VMnAs₂ (P-3m1, No. 164)
functional: DFT-r2SCAN
volume scaling exponent of the magnetic moment: 1.07
modulus of hydrostatic compression: 89.2 GPa